{"compound": "iron gallium fluoride FeGa2F9", "space_group": "P-3m1", "method": "r2SCAN+U", "Li insertion capacity [mAh/g]": 72, "average Li insertion potential [V]": 3.19}
{"compound": "KTcS4", "space_group": "I41/a", "method": "PBEsol", "remark": "doubtful", "mean clamped-ion dielectric constant": 9.574, "directionally averaged long-wavelength refractive index": 3.094}
{"compound": "BeZn2S3", "space_group": "P3m1", "method": "PET-OMat-S+D3(BJ) (machine-learned potential)", "elastic stiffness c44 [GPa]": 33.12, "VRH Poisson's ratio": 0.295, "polycrystalline longitudinal sound velocity [km/s]": 5.992, "polycrystalline transverse sound velocity [km/s]": 3.231, "θD from elastic constants [K]": 412.9}
{"compound": "BaNiBN", "space_group": "P4/nmm", "method": "PBE", "density ρ [g/cm3]": 6.04, "formation energy ΔEcp relative to the most competing phases [meV/atom]": 127, "cohesive energy per atom [eV per atom]": 5.12, "DOS at EF [per eV per atom]": 0.20}
{"compound": "intermetallic Hf2Re3Os", "space_group": "P63/mmc", "method": "r2SCAN", "density ρ [g/cm3]": 18.08, "cohesive energy per atom [eV per atom]": 7.70, "DOS at EF [per eV per atom]": 0.679}
{"compound": "Sr3BiBr3", "space_group": "Pm-3m", "method": "r2SCAN+rVV10, averaged at 300 K", "direction-averaged hole mass [m_e]": 0.45}
{"compound": "lithium beryllium nitride LiBeN", "space_group": "P213", "method": "r2SCAN", "average sound velocity vm [km/s]": 7.18, "maximum speed of sound in any direction [km/s]": 10.92, "speed of the slowest acoustic mode in its slowest direction [km/s]": 5.99, "polycrystalline specific acoustic impedance ρv_L [MRayl]": 22.9, "Cahill–Watson–Pohl κL,min at T = 300 K [W m-1 K-1]": 1.88}
{"compound": "strontium lead fluoride SrPbF4", "space_group": "P4/mmm", "method": "PBE", "atomic volume [Å^3/atom]": 17.3}
{"compound": "titanium indium germanide Ti3InGe", "space_group": "Pm-3m", "method": "PBEsol", "E_form [eV per atom]": 0.13}
{"compound": "Ti2NbCN2", "space_group": "I4/mmm", "method": "LDA", "DOS within ~0.2 eV of EF [states/eV per atom]": 0.339}
{"compound": "HgGaBSe4", "space_group": "I-4", "system": "start: r²SCAN", "method": "GW (G₀W₀@r2SCAN)", "theoretical bandgap [eV]": 2.23}
{"compound": "NaNb2PTe2", "space_group": "P-3m1", "method": "PBE", "atomic volume [Å^3/atom]": 23.1}